DFT results

Pt3Ni5 (P4/mmm) was studied in PET-OMat-S (machine-learned potential), where its unit cell volume equals 101.8 Å³, its number of atoms in the cell equals 8 and its volume per atom equals 12.73 Å³.
Within PET-OMat-S (machine-learned potential), CdZn₂P₂ (C2/m, #12) is found to have a volume of the unit cell of 187.5 Å³ and a number of formula units Z of 2.
Ni₃Si (Pm-3m, #221) was studied in GFN1-xTB (tight binding), where its volume of the unit cell equals 50.63 Å³, its number of atoms in the cell equals 4 and its volume per atom equals 12.66 Å³.
Sr2Zn2As3 (C2/m) was studied in r²SCAN, where its volume of the conventional unit cell equals 672.0 Å³, its number of atoms in the cell equals 28 and its volume per atom equals 24.00 Å³.